Simulation summary

compound & space group & functional & energy above hull [meV/atom] & cohesive energy [eV/atom] & states at Fermi level [per eV per atom] & unenhanced Sommerfeld coefficient [mJ/(mol K²)] & density [g/cm³] & formation energy with spin-orbit coupling [eV/atom] \\
\hline
ScSnO2 & R-3m & r²SCAN & 124 & 5.88 & 0.10 & 0.96 & 5.46 & -2.633 \\
Ba2PtAu2 & C2/m & r²SCAN & 40 & 4.13 & 0.39 & 4.65 & 9.59 & -0.779 \\